Simulation summary

AgHg3As2Cl3 (C2/c, #15) by r²SCAN+rVV10 => ΔH_f -0.51 eV per atom
BL HfSiTe by r²SCAN+rVV10 => normal stiffness K_n 44.8 GPa/nm, k_s 30.7 GPa/nm, interlayer gap measured between outermost atom centers 3.091 angstrom
Er2MgSe4 spinel by r²SCAN+rVV10 => conduction-band density-of-states effective mass 0.38 mₑ, conduction band effective density of states N_c at 300 K 5.9e+18 cm⁻³, E_CB2 − E_CB1 0.51 eV, hole mass 0.95 mₑ, DOS effective mass m*_DOS (holes) 2.2 mₑ, effective valence band density of states (300 K) 8.2e+19 cm⁻³
Ca3IrIn3Ge2 (P-62m) by r2SCAN meta-GGA => 450 nm reflectance 50 %, 550 nm reflectance 52 %, 633 nm reflectance 49 %, 650 nm reflectance 49 %